We ran DFT (r2SCAN) on La3BeSbS7 [P63] and found that its bulk modulus B_0 is 47 GPa.